Calculated properties

r2SCAN+rVV10 shifted to the HSE06 gap gives CsRb5Br6 in C2/m a refractive index in the long-wavelength limit of 1.60, a high-frequency relative permittivity of 2.57, a refractive index at 589 nm of 1.63, a long-wavelength refractive-index anisotropy of 0.000, a birefringence at 589 nm of 0.000 and a reciprocal dispersive power of 38.